Compound & Symmetry & Method & Electronic permittivity by r2SCAN \\
\hline
LiZnCl3 & Cmc21 & r²SCAN & 2.78 \\
Ga2Si2O7 & C2/m & r²SCAN & 3.22 \\
CaGeP$_2$S$_6$ & P1, no. 1 & r²SCAN & 5.29 \\
Mg4HgS5 & R3m & r²SCAN & 4.46 \\
defect chalcopyrite ZnGa2Se4 & I-4 & r²SCAN & 6.81 \\
Al2BiP & I-42d & r²SCAN & 10.63 \\
AuVO$_3$ & Imma, no. 74 & r²SCAN & 4.64 \\
Ti3GeO8 & C222 & r²SCAN & 5.42 \\
MgCN2 & I-42d & r²SCAN & 2.74 \\
CdGeO3 ilmenite & R-3 & r²SCAN & 4.18 \\
HP-Bi2O3 & P31c & r²SCAN & 6.38 \\
Ca4Al6O12Te & I-43m & r²SCAN & 2.88 \\